Computed values

r²SCAN gives tetragonal ZrNiGe (P4/nmm, #129) a volume of the conventional unit cell of 94.70 Å³ and a number of atoms in the cell of 6. rVV10 gives cubic AuO₂ (Fd-3m, #227) a unit cell volume (Z = 16) of 809.6 Å³ and a volume per atom of 16.87 Å³. GGA-PBEsol gives tetragonal Lu₄CuIn₃ (P4/mmm, #123) a conventional cell volume of 181.0 Å³ and a number of atoms in the cell of 8. r2SCAN+rVV10 gives GdInO3 (P63cm) a unit cell volume of 428.4 Å³ and a number of formula units Z of 6. r²SCAN predicts that rhombohedral Ge₇Si₉ (R3m, #160) has a volume of the conventional unit cell (hexagonal axes) of 1019 Å³ and a number of formula units Z of 3. GGA-PBEsol predicts that trigonal ScCu₂InO₄ (P312, #149) has a conventional cell volume of 316.5 Å³, a number of atoms in the cell of 24 and a volume per atom of 13.19 Å³. r²SCAN gives BaPbO3 (Imma) a volume of the conventional unit cell of 315.8 Å³, a number of atoms in the cell of 20 and a volume per atom of 15.79 Å³. r²SCAN gives SrCa4Rh (Immm) a conventional cell volume of 915.6 Å³ and a number of formula units Z of 4. r2SCAN+SOC gives monoclinic In₃AlN₄ (Pm, #6) a unit-cell volume of 113.2 Å³, a number of formula units Z of 1 and a volume per atom of 14.15 Å³. MACE-MPA-0 (machine-learned potential) predicts that K5AgO2Te (P4/mmm) has a unit cell volume (9 atoms) of 278.8 Å³ and a volume per atom of 30.98 Å³. PET-OMat-S (machine-learned potential) gives triclinic MgZn₃Ge₄As₈ (P1, #1) a unit cell volume of 385.2 Å³ and a number of formula units Z of 1. r²SCAN predicts that orthorhombic V₂O₅ (Ama2, #40) has a volume of the conventional unit cell of 363.4 Å³ and a number of formula units Z of 4.